First-principles data

Crystal & Space group & Case & Method & Result & experimental value \\
\hline
MoO3 & P31c & - & DFT-r2SCAN & density 3.94 g/cm³; energy above competing phases 11 meV/atom; cohesive energy 5.60 eV/atom & MoO3 (orthorhombic, Pnma): density 4.69 g/cm³, cohesive energy 2136 kJ/mol (atomization energy at 0 K) \\
K$_{2}$SiTe$_{3}$ & Cmc2$_{1}$, orthorhombic & - & r²SCAN+rVV10 & energy of formation -0.7 eV per atom & - \\
Bi5SbTe9 & Cm & sheet, 2 layers & PBE+D3(BJ) & cleavage energy 0.4 J/m² & - \\
zinc-blende CdTe & F-43m & (110) surface, 4.7 Å film & DFT-HSE06 & calculated smallest direct gap 2.692 eV & bulk CdTe (β, F-43m): band gap 1.44 eV (300 K) \\